compound & symmetry & method & result \\
\hline
SnGe$_{2}$O$_{6}$ & P4$_{2}$/mnm, No. 136 & r²SCAN+rVV10 & unit cell volume (18 atoms) 182.9 Å³; volume per atom 10.16 Å³ \\
ZrNbFe$_{2}$P$_{2}$ & Pmn2$_{1}$, No. 31 & DFT (PBEsol) & volume of the conventional unit cell (Z = 2) 155.5 Å³; volume per atom 12.96 Å³ \\
FePt2Ag & P4/mmm & N12 & cell volume V 58.72 Å³; number of formula units Z 1 \\
VH$_{2}$BO$_{5}$ & Cc, No. 9 & r2SCAN meta-GGA & unit-cell volume 319.3 Å³; number of formula units Z 4 \\
SiH2IF & Cmc21 & r²SCAN+D4 & unit-cell volume (Z = 4) 432.2 Å³; volume per atom 21.61 Å³ \\
Al2PSbO8 & Cmmm & MACE-MPA-0 (machine-learned potential) & unit cell volume (24 atoms) 224.8 Å³ \\
SmIrIn & P$\bar{6}$2m, No. 189 & r2SCAN meta-GGA & cell volume (9 atoms) 197.1 Å³ \\
CoPtCu$_{3}$Al$_{3}$ & P4mm, No. 99 & MACE-MPA-0 (machine-learned potential) & unit cell volume 102.3 Å³; number of formula units Z 1 \\
HfSbS & C2/m & r2SCAN meta-GGA & volume of the unit cell (12 atoms) 282.7 Å³; volume per atom 23.56 Å³ \\
Bi$_{2}$S$_{2}$Te & Cm, No. 8 & DFT-LDA & volume of the unit cell 270.3 Å³; number of atoms in the cell 10 \\
SnGeSeTe & Pm & rev-vdW-DF2 & cell volume V 222.6 Å³; number of atoms in the cell 8 \\
NiPS$_{4}$ & C2/m, No. 12 & rVV10 & cell volume 467.7 Å³; number of formula units Z 4 \\
CoNiCuAl$_{3}$ & Amm2, No. 38 & DFT-LDA & unit-cell volume (Z = 2) 138.9 Å³; volume per atom 11.57 Å³ \\
Rh5Ge2Si & Pbam & r2SCAN meta-GGA & conventional cell volume 220.8 Å³; number of formula units Z 2 \\
Hf$_{2}$MoN$_{3}$ & P$\bar{3}$m1, No. 164 & PET-MAD-S 1.6 (machine-learned potential) & unit cell volume (Z = 1) 66.84 Å³ \\
NbNi$_{2}$Zn$_{3}$ & P4/mmm, No. 123 & r2SCAN meta-GGA & cell volume V 77.94 Å³; number of formula units Z 1 \\